DFT results

CaAl2Se4 (space group #66) by r2SCAN+U, at the ground state's structure → estimated energy separation from the Ce³⁺ 5d state to the conduction band minimum 1.53 eV
Lu2Sn2O7 (space group Fd-3m) by r2SCAN+U, at the ground state's structure → estimated energy separation from the Ce³⁺ 5d state to the conduction band minimum -0.70 eV
NaYSiO4 (space group Pnma) by r2SCAN+U, at the ground state's structure → estimated energy separation from the Ce³⁺ 5d state to the conduction band minimum 0.28 eV